r2SCAN meta-GGA run on Co₆₇Fe₂₁Hf₁₂ glass (remark: a learned potential made the glass; some cells are partly ordered) finished: harmonic specific heat at 100 K = 0.201 J g⁻¹ K⁻¹, harmonic specific heat at 150 K = 0.263 J g⁻¹ K⁻¹, harmonic specific heat at 200 K = 0.293 J g⁻¹ K⁻¹, harmonic specific heat at 250 K = 0.309 J g⁻¹ K⁻¹, harmonic specific heat at 300 K = 0.319 J g⁻¹ K⁻¹, harmonic specific heat at 400 K = 0.329 J g⁻¹ K⁻¹
r2SCAN+rVV10 run on amorphous Hf74Si26 oxynitride with 11% N (remark: a learned potential made the glass) finished: harmonic specific heat at 100 K = 0.126 J g⁻¹ K⁻¹, harmonic specific heat at 150 K = 0.186 J g⁻¹ K⁻¹, harmonic specific heat at 200 K = 0.235 J g⁻¹ K⁻¹, harmonic specific heat at 250 K = 0.274 J g⁻¹ K⁻¹, harmonic specific heat at 300 K = 0.303 J g⁻¹ K⁻¹, harmonic specific heat at 400 K = 0.344 J g⁻¹ K⁻¹
r2SCAN+rVV10 run on amorphous 73.9In₂O₃·26.1ZnO (remark: a learned potential made the glass) finished: harmonic specific heat at 500 K = 0.425 J g⁻¹ K⁻¹, harmonic specific heat at 600 K = 0.436 J g⁻¹ K⁻¹
r2SCAN+rVV10 run on amorphous 37In₂O₃-41.1SnO₂-21.9ZnO (mol%) (remark: a learned potential made the glass) finished: harmonic specific heat at 500 K = 0.436 J g⁻¹ K⁻¹, harmonic specific heat at 600 K = 0.449 J g⁻¹ K⁻¹
r2SCAN+rVV10 run on amorphous 49TiO₂-18.7Nb₂O₅-21.9SiO₂-10.3Al₂O₃ (mol%) (remark: a learned potential made the glass) finished: harmonic specific heat at 500 K = 0.749 J g⁻¹ K⁻¹, harmonic specific heat at 600 K = 0.783 J g⁻¹ K⁻¹
r2SCAN+rVV10 run on amorphous 68.4HfO₂-31.6Y₂O₃ (mol%) (remark: a learned potential made the glass) finished: harmonic specific heat at 500 K = 0.381 J g⁻¹ K⁻¹, harmonic specific heat at 600 K = 0.393 J g⁻¹ K⁻¹
r2SCAN+rVV10 run on amorphous Sb₅₃Te₂₈S₁₉ (remark: a learned potential made the glass) finished: harmonic specific heat at 500 K = 0.231 J g⁻¹ K⁻¹, harmonic specific heat at 600 K = 0.232 J g⁻¹ K⁻¹
r2SCAN+rVV10 run on amorphous Si₀.₅₇Al₀.₄₃O₁.₅₃N₀.₁₇ (remark: a learned potential made the glass) finished: harmonic specific heat at 100 K = 0.241 J g⁻¹ K⁻¹, harmonic specific heat at 150 K = 0.401 J g⁻¹ K⁻¹, harmonic specific heat at 200 K = 0.540 J g⁻¹ K⁻¹, harmonic specific heat at 250 K = 0.656 J g⁻¹ K⁻¹, harmonic specific heat at 300 K = 0.752 J g⁻¹ K⁻¹, harmonic specific heat at 400 K = 0.893 J g⁻¹ K⁻¹